First-principles data

Task: estimate the GFN1-xTB (tight binding) result for NbW2ReS8 (Pmm2, no. 25) (remark: doubtful: it relaxed to a cell whose proportions differ from the given one's by over 8%).
Answer: volume of the conventional unit cell (Z = 1) 197.7 Å³

Task: estimate the DFT-PBE result for rocksalt lanthanum monotelluride.
Answer: unit cell volume (Z = 4) 275.1 Å³

Q: What does revPBE+D3 give for beta-lithium aluminide (Fd-3m, no. 227)?
A: The conventional cell volume (16 atoms) is 235.0 Å³.

Q: What does DFT-PBEsol give for LiIn5S4Se4 (P-42m)?
A: The volume of the conventional unit cell is 362.5 Å³ and the number of atoms in the cell is 14.